Calculated properties

When NiAl(110) deposited on BeAl2O4(100) (olivine type) is calculated with r2SCAN+rVV10 with HSE06 band edges, the Schottky barrier to the conduction band is 4.79 eV.
We ran r2SCAN on CuNbO8P2 in P21/m and found that its bulk modulus is 40 GPa.
When Ag2Al2Ba(1 0 0) surface in P4/nmm (4.6-Å-thick slab) is calculated with HSEsol, the density of electronic states g(E) within roughly 0.2 eV on either side of the Fermi level is 0.451 states/eV per atom.
When ordered CaSe0.25S0.75 in P4/mmm is calculated with r2SCAN, the elastic stiffness constant C11 is 111 GPa, the elastic stiffness constant C12 is 42.1 GPa, the elastic stiffness constant C13 is 22.7 GPa, the elastic stiffness constant C33 is 131 GPa, the elastic stiffness constant C44 is 34.3 GPa and the elastic stiffness constant C66 is 53.9 GPa.